Computed values

LuCoGaO4 [Cm] by DFT-PBEsol -> unit-cell volume (Z = 2) 164.7 Å³
NbMo2 [Cmcm] by PET-OMAD-S (machine-learned potential) -> unit-cell volume (12 atoms) 191.8 Å³
CsMgN3O6 [R3] by DFT (r2SCAN) -> unit-cell volume (hexagonal axes) 448.1 Å³, number of atoms in the cell 33
AgBiO3 (silver bismuth oxide) [R-3, No. 148] by PBE+D3 -> unit-cell volume (hexagonal axes, 30 atoms) 453.1 Å³, volume per atom 15.10 Å³